| compound | space group | system | functional | remark | result |
|---|---|---|---|---|---|
| Ti₂Ba₃O₆ | I4/mmm, #139 | - | MACE-MPA-0 (machine-learned potential) | - | lowest q = 0 optical phonon frequency ν_opt (minus sign if imaginary) 60.56 cm-1 |
| Ni₄CaBaSi₂ | P6̄m2, #187 | - | DFT (r2SCAN) | - | nearest-neighbour Ni–Si distance 2.33 Å; nearest-neighbour Ca–Ni distance 2.82 Å; nearest-neighbour Ba–Ni distance 3.17 Å |
| TiCuRbSe₂S | Cmcm, #63 | - | hybrid DFT (HSE06) | - | theoretical electronic band gap 0.40 eV |
| Ti₂O₃F | Pnnm, #58 | - | r²SCAN+U | - | bulk modulus 217 GPa |
| Zn₃(AsO₄)₂·8H₂O | C2/m, #12 | - | r²SCAN+rVV10 | - | nearest-neighbour H–O distance 0.98 Å; nearest-neighbour As–O distance 1.69 Å; nearest-neighbour Zn–O distance 2.02 Å |
| Ni₂CuTeO₆ | P1, #1 | at 300 K | r²SCAN+U | - | 100 × F_cubic/F_harmonic at classical thermal displacements 15; 4ph percentage of the scattering rate of heat-carrying modes 6; tunnelling contribution as a percentage of thermal conductivity 3 |
| SrAg6P2 | P4/mmm | - | DFT (r2SCAN) | - | average volume per atom 18.8 A^3/atom |
| TiMgRb₂S₄ | I4̄, #82 | - | hybrid DFT (HSE06) | - | theoretical minimum direct band gap 3.47 eV; theoretical electronic band gap Eg with SOC included 3.45 eV |
| D022-GaMn₃ | I4/mmm, #139 | +1% uniaxial strain along [001] | DFT (r2SCAN) | - | lowest q = 0 optical phonon frequency ν_opt (minus sign if imaginary) 180.3 cm-1 |
| Ta₄SrO₁₁ | P6₃22, #182 | substitutional selenium on the oxygen site (site 2 of 3), 1 in 22 | hybrid DFT (HSE06) | - | substitutional energy 5.17 eV |
| ScIn5Se3S6 | P63cm | - | TASK | - | theoretical difference between the minimum direct gap and the fundamental gap with the TASK functional 0.09 eV |
| Bi₅Sn₂Na₄ | P2/m, #10 | (112) slab | r²SCAN+rVV10 | perhaps lowered by a distortion | surface energy γ 0.31 J m⁻² |
| Ti4SnC3 | P63/mmc | - | DFT (r2SCAN) | - | bulk modulus 186 GPa |
| Ni3MoO4(TeO3)2 | P212121 | - | r²SCAN+U | - | total magnetic moment per atom 0.00 Bohr magnetons per atom |
| TaSiN3 | Pc | - | DFT (r2SCAN) | - | enthalpy of formation -1.18 eV/atom |
| scandium monoantimonide | Pm3̄m, #221 | - | DFT (r2SCAN) | - | unscreened Drude plasma energy 4.28 eV; lowest bulk plasmon energy 6.54 eV; solar absorptance at zero transmittance 44 %; luminous transmittance T_lum for a 10 nm thin film 25 %; absorptive part ε2 of the interband dielectric function averaged from 800 to 2500 nm 20 |
| Ba₄SiBr₄ | C2/m, #12 | - | r²SCAN+rVV10 | - | mean Bader charge on barium atoms 1.36 e; mean Bader charge on silicon atoms -2.14 e; mean Bader charge on bromine atoms -0.83 e |
| Cd₃Zn₂S₂Te₃ | Imm2, #44 | - | DFT (r2SCAN) | - | length of lattice vector a 4.320 Å; b 21.40 Å; c-axis lattice parameter 6.126 Å; ρ_calc 5.365 g/cm3; mean distance to the closest neighbouring atom 2.527 Å |
| AuBiAg₂Cl₆ | P1, #1 | - | r²SCAN+rVV10 | - | principal EFG component Vzz at the Bi site 16.3 ×10²¹ V/m²; bismuth electric field gradient (EFG) asymmetry parameter 0.31; absolute value of the nuclear quadrupole coupling constant of bismuth 166 MHz; highest ν_NQR(Bi) 27.4 MHz |
| Rb₅SiAs₃ | Pnma, #62 | - | r²SCAN+rVV10 | - | shear modulus of elasticity 9.9 GPa; tensile modulus 25.5 GPa; Poisson ratio 0.28; ρ_calc 3.71 g/cm3; incompressibility K 19.1 GPa; elastic anisotropy (universal index) 0.20 |
| Ga₂In₂Ca | I4/mmm, #139 | - | hybrid DFT (HSE06) | doubtful: it includes the strain energy of another functional's geometry | enthalpy of formation -0.30 eV/atom |
| Ga₂InPSb₂ | P3m1, #156 | at 2 GPa | DFT (r2SCAN) | - | theoretical electronic band gap 0.00 eV |
| Sc2ZrPdO | P4/mmm | - | DFT (r2SCAN) | - | CIELAB lightness L* 78; color coordinate a* -9; CIE b* 5; chroma (C*ab) 10 |
| VCaSi₂O₆ | C2/c, #15 | - | r²SCAN+U+rVV10 | - | theoretical minimum direct band gap 2.46 eV |